Computed values

According to r²SCAN, hexagonal K₂SiF₆ (P6₃mc, #186) has an electron Frohlich coupling of 4.99, an electron polaron binding of 213 meV, an electron polaron mass of 2.1 m_e, a hole Frohlich coupling of 20.8 and a mean longitudinal polar phonon of 40 meV.